Simulation summary

tetragonal Al₅Co₄Ni (P4/mmm, tetragonal) by DFT (r2SCAN) -> Co 3d contribution to N(EF) in states per eV per Co atom 0.39, Ni 3d contribution to N(EF) in states per eV per Ni atom 0.42, Al 3p contribution to N(EF) in states per eV per Al atom 0.13
hexagonal Co₃Ga₂Pr (P6/mmm, hexagonal) by DFT (r2SCAN) -> Pr 5d contribution to N(EF) in states per eV per Pr atom 0.39, Co 3d contribution to N(EF) in states per eV per Co atom 0.84, Ga 4s contribution to N(EF) in states per eV per Ga atom 0.021, Ga 4p contribution to N(EF) in states per eV per Ga atom 0.28
tetragonal CaGe₂Pd₅Y (P4/mmm, tetragonal) by DFT (r2SCAN) -> Ca 3d contribution to N(EF) in states per eV per Ca atom 0.20, Y 4d contribution to N(EF) in states per eV per Y atom 0.91, Pd 4d contribution to N(EF) in states per eV per Pd atom 0.30, Ge 4s contribution to N(EF) in states per eV per Ge atom 0.038, Ge 4p contribution to N(EF) in states per eV per Ge atom 0.58
Rb2CaZn3F12 (R-3m) by DFT (r2SCAN) -> Ca 3d contribution to N(EF) in states per eV per Ca atom 0.013, Zn 3d contribution to N(EF) in states per eV per Zn atom 0.47, F 2p contribution to N(EF) in states per eV per F atom 0.27
Ba2CuTe2F2 (P-4m2) by r2SCAN+rVV10 -> Ba 5d contribution to N(EF) in states per eV per Ba atom 0.12, Cu 3d contribution to N(EF) in states per eV per Cu atom 0.67, Te 5s contribution to N(EF) in states per eV per Te atom 0.029, Te 5p contribution to N(EF) in states per eV per Te atom 1.30, F 2p contribution to N(EF) in states per eV per F atom 0.019
triclinic AlCu₅Pt₄ (P1̄, triclinic) by DFT (r2SCAN) -> Pt 5d contribution to N(EF) in states per eV per Pt atom 0.35, Cu 3d contribution to N(EF) in states per eV per Cu atom 0.16, Al 3p contribution to N(EF) in states per eV per Al atom 0.25
hexagonal Au₃Y (P6₃/mmc, hexagonal) by DFT (r2SCAN) -> Y 4d contribution to N(EF) in states per eV per Y atom 0.58, Au 5d contribution to N(EF) in states per eV per Au atom 0.080